Simulation summary

## CaAlGe in P-6m2
DFT (r2SCAN) results
reflectance at a wavelength of 450 nm: 44 %
reflectance at a wavelength of 550 nm: 46 %
reflectance at a wavelength of 633 nm: 47 %
reflectance at a wavelength of 650 nm: 47 %

## AgCu3Mn4O12 in Im-3
r2SCAN+U results
Mn-site field-gradient asymmetry parameter: 0.00
magnitude of e²qQ/h at the Mn site: 1.66 MHz
highest Mn NQR frequency: 0.498 MHz
EFG tensor eigenvalue V_zz for O: -7.74 ×10²¹ V/m²
O-site field-gradient asymmetry parameter: 0.88
magnitude of e²qQ/h at the O site: 4.79 MHz

## C13H24OS2 in #4
r2SCAN+rVV10 results
elastic modulus c46: 1.5 GPa

## Pb3Zr5As in #193
DFT (r2SCAN) results
real part ε_1 of the complex permittivity for 633 nm light: 3.7
imaginary relative permittivity (2nk) at 633 nm: 21

## magnesium germanium phosphide in #115
DFT (r2SCAN) results
electron effective mass m*: 0.20 m₀

## Hg2KF7 in #65
hybrid DFT (HSE06) results
largest magnitude of the magnetisation integrated over one F-centred atomic sphere: 0.33 Bohr magnetons
largest magnitude of the magnetisation integrated over one Hg-centred atomic sphere: 0.31 Bohr magnetons

## Sc2FeIr in Fm-3m
DFT (r2SCAN) results
calculated density: 8.43 g/cm3
cohesive energy: 5.51 eV per atom
D(E_F): 0.315 per eV per atom

## Ba2Mn2O5 in C2
hybrid DFT (HSE06) results
HSE06-calculated average altermagnetic (AM) splitting of opposite-spin bands: 0.042 eV

## In4NSb3 in #25
HSE03+SOC results
theoretical energy band gap: 0.00 eV

## ordered Li2Ge0.5Si0.5O3 in #5
r2SCAN+SOC results
r2SCAN E_g w/ SOC: 6.06 eV

## Sn8PtZn3 in #221
DFT (r2SCAN) results
calculated density: 7.640 g/cm3
average nearest-neighbor distance ⟨d_NN⟩: 2.843 Å
a: 6.630 Å
⟨d_NN⟩ (Pt site, 8-fold coordination): 2.830 Å

## CuPt2Hf in #139
r2SCAN+SOC results
E_form: -0.91 eV per atom

## InTl2NaI6 in #146
r2SCAN+rVV10 results
EFG tensor eigenvalue V_zz for Na: 0.20 ×10²¹ V/m²
Na-site field-gradient asymmetry parameter: 0.00
magnitude of e²qQ/h at the Na site: 0.506 MHz
highest Na NQR frequency: 0.253 MHz
EFG tensor eigenvalue V_zz for In: 0.37 ×10²¹ V/m²
In-site field-gradient asymmetry parameter: 0.00

## ordered Cd0.5Zn0.5Te in #160, cadmium vacancy, at the allowed chemical potentials that minimize its formation energy
r2SCAN+rVV10 with HSE06 band edges results
remark: further charges may be stable
defect formation energy of the +3 charge state for E_F at the valence band edge: 2.27 eV
defect formation energy of the +2 charge state for E_F at the valence band edge: 2.07 eV
defect formation energy of the +1 charge state for E_F at the valence band edge: 1.84 eV
defect formation energy of the 0 charge state for E_F at the valence band edge: 1.77 eV
defect formation energy of the -2 charge state for E_F at the valence band edge: 2.33 eV

## AgCuGe4P6 in #8
DFT (r2SCAN) results
electronic density of states near the Fermi level (within about 0.4 eV): 0.105 states/eV per atom
max. Γ phonon freq. (computed cell): 407.1 cm⁻¹
mixing energy relative to CuGe2P3 and AgGe2P3 in the Imm2 structure: 8.946 meV atom⁻¹

## Ga3RuLa3Ge2 in #189
DFT (r2SCAN) results
4s orbital population per Ga atom (occupied states): 1.1
centroid of the occupied Ga 4s PDOS (E_F = 0): -6.34 eV
4p orbital population per Ga atom (occupied states): 2.0
centroid of the occupied Ga 4p PDOS (E_F = 0): -2.93 eV
4s orbital population per Ge atom (occupied states): 1.3
centroid of the occupied Ge 4s PDOS (E_F = 0): -8.18 eV

## ScK2Te3O12 in #166
DFT (r2SCAN) results
magnetization: 0.043 T
spin polarization ratio at the Fermi level: -99 %

## GaNi2SeS2 in #1, 300 K
DFT (r2SCAN) results
median MFP of heat-carrying phonons: 31 nm
κ-weighted median phonon speed: 2.5 km/s
median phonon lifetime (heat-carrying modes): 13 ps

## C12H14N2O3 in #2
r2SCAN+rVV10 results
electron effective mass m*: 11.00 m₀

## AlGaAu2La in #129
DFT (r2SCAN) results
maximum ρλ over the transport axes: 16.9 ×10⁻¹⁶ Ω m²

## KMn2InBr6 in C2/c
r2SCAN+U+rVV10 results
hull distance: 88 meV atom⁻¹
calculated density: 3.76 g/cm3

## PtU2Si2 in #12
DFT (r2SCAN) results
3p orbital population per Si atom (occupied states): 2.6
centroid of the occupied Si 3p PDOS (E_F = 0): -3.30 eV

## AuNbZr in #129
DFT (r2SCAN) results
EFG tensor eigenvalue V_zz for Nb: 6.72 ×10²¹ V/m²
Nb-site field-gradient asymmetry parameter: 0.00
magnitude of e²qQ/h at the Nb site: 52.0 MHz
highest Nb NQR frequency: 8.67 MHz

## AlYAs2 in #31
r2SCAN+rVV10 results
E_form: -1.11 eV per atom

## V5Sr3O12 in #142
r2SCAN+U results
effective hole mass parallel to the ab plane: 9.2 m₀
hole effective mass along c: 12 m₀

## CuPd3SrB in #191
DFT (r2SCAN) results
4d orbital population per Pd atom (occupied states): 9.3
centroid of the occupied Pd 4d PDOS (E_F = 0): -3.58 eV
3d orbital population per Cu atom (occupied states): 9.8
centroid of the occupied Cu 3d PDOS (E_F = 0): -2.35 eV
2p orbital population per B atom (occupied states): 2.4
centroid of the occupied B 2p PDOS (E_F = 0): -4.46 eV

## V2O5 in C2/m
r2SCAN+D4 results
calculated density: 3.41 g/cm3
energy above the convex hull of competing phases: 52 meV atom⁻¹
expt.: V2O5 (Pmmn): density = 3.4 g/cm³ (given as relative density)

## γ-lithium aluminate
DFT (r2SCAN) results
bulk elastic modulus: 101 GPa

## Rh5FeSc2B2 in #127
DFT (r2SCAN) results
Sc local moment: -0.05 Bohr magnetons
Fe local moment: 3.47 Bohr magnetons

## AlZnSiN3 in #8
DD-r2SCANH with spin-orbit coupling results
DD-r2SCANH minimum direct gap minus fundamental gap: 0.07 eV

## Ga4Ru5Zr in #123
DFT (r2SCAN) results
reflectance at a wavelength of 450 nm: 45 %
reflectance at a wavelength of 550 nm: 45 %
reflectance at a wavelength of 633 nm: 42 %
reflectance at a wavelength of 650 nm: 40 %

## MoV7 in #123, same cell size and shape as Nb7Mo
DFT (r2SCAN) results
average nearest-neighbor distance ⟨d_NN⟩: 2.809 Å
d_avg (V site to first-shell neighbours): 2.921 Å